Computed values

Within r²SCAN+rVV10, rhombohedral Cs<sub>2</sub>HgTcCl<sub>6</sub> (R-3m) is found to have an E above hull of 113 meV atom⁻¹, a cohesive energy per atom of 3.18 eV/atom, a density ρ of 3.57 g/cm³ and a formation enthalpy with spin-orbit coupling of -1.493 eV/atom. RbSi2O4(OH) (Pna21) was studied in DFT (r2SCAN), where its E above hull equals 0.0 meV atom⁻¹, its cohesive energy per atom equals 5.54 eV/atom and its density ρ equals 2.90 g/cm³. Within r²SCAN+rVV10, monoclinic CsTlAgI<sub>3</sub> (P2<sub>1</sub>/m) is found to have an E above hull of 36 meV atom⁻¹, a cohesive energy per atom of 2.68 eV/atom, a density ρ of 5.35 g/cm³ and a formation enthalpy with spin-orbit coupling of -0.871 eV/atom. Within DFT (r2SCAN), alluaudite-type KCu<sub>4</sub>(AsO<sub>4</sub>)<sub>3</sub> is found to have an E above hull of 0.0 meV atom⁻¹, a cohesive energy per atom of 4.17 eV/atom and a density ρ of 4.75 g/cm³.